First-principles data

We ran HSE06+D3(BJ) on Bi2Te3-type indium(III) telluride and found that its volume of the conventional unit cell (hexagonal axes) is 433.9 Å³ and its number of atoms in the cell is 15.
We ran PW91 on BaSrZr2O6 (space group Fm-3m) and found that its volume of the conventional unit cell is 592.2 Å³, its number of formula units Z is 4 and its volume per atom is 14.80 Å³.
We ran DFT (r2SCAN) on MgRu2Sn2 (space group P4/mbm) and found that its volume of the conventional unit cell (10 atoms) is 178.2 Å³ and its volume per atom is 17.82 Å³.
We ran DFT (PBE) on CrB-type YGe (space group Cmcm) and found that its volume of the conventional unit cell (8 atoms) is 182.9 Å³.